Q: What does r²SCAN give for triclinic CoOs2P6 (P-1)?
A: The B0 is 202 GPa.